Simulation summary

- As6OS2Sn9 (P1, No. 1): r²SCAN unit cell volume (Z = 1) 465.7 Å³
- Ca2H7Rh (R-3m, No. 166): r²SCAN unit cell volume (hexagonal axes, Z = 3) 417.6 Å³
- LiAg3Pb4Te4F4 (I-42m): HSE06 unit cell volume 722.6 Å³, number of atoms in the cell 32, volume per atom 22.58 Å³
- As2Se (I4_1/amd, No. 141): PBEsol unit cell volume 252.9 Å³, number of formula units Z 4, volume per atom 21.08 Å³
- antifluorite lithium telluride: PBE unit cell volume 276.8 Å³, number of atoms in the cell 12
- AlNaSi (F-43m, No. 216): PET-OMat-S (machine-learned potential) unit cell volume (12 atoms) 249.0 Å³, volume per atom 20.75 Å³
- AgSe3SrTm (P2_1/m, No. 11): r²SCAN+rVV10 unit cell volume (12 atoms) 303.6 Å³
- nickel tantalate (C2/m, No. 12): PBEsol unit cell volume (18 atoms) 213.5 Å³, volume per atom 11.86 Å³
- zirconium dialuminide (P6/mmm, No. 191): PET-MAD-S 1.6 (machine-learned potential) unit cell volume (3 atoms) 53.92 Å³
- cubic Laves phase yttrium dialuminide: r²SCAN, at 300 K with vibrations unit cell volume (24 atoms) 490.3 Å³
- Bi2CCa3Ti (P-6m2, No. 187): SevenNet-l3i5 (machine-learned potential) unit cell volume (7 atoms) 181.2 Å³
- Br4Cs2I2Te (I4/mmm, No. 139): PBEsol unit cell volume (18 atoms) 692.9 Å³, volume per atom 38.50 Å³
- GeSb2S4 (R3m): rVV10 unit cell volume (hexagonal axes, 21 atoms) 510.1 Å³
- Pt3Ir2CuAl6 (Cmmm): vdW-DF-C09 unit cell volume 335.9 Å³, number of atoms in the cell 24, volume per atom 14.00 Å³
- Hf3Ni4Ge4 (Immm): r²SCAN unit cell volume (22 atoms) 323.0 Å³
- nickel oxide (R-3m, No. 166): AM05 unit cell volume (hexagonal axes, 6 atoms) 52.35 Å³